Compound, Symmetry, Theory, Volume [Å3/atom]
La5AgSn2, I4/mmm, r2SCAN meta-GGA, 30.6